DFT results

* LaPdSb (space group F-43m): rSCAN unit-cell volume 319.1 Å³, number of atoms in the cell 12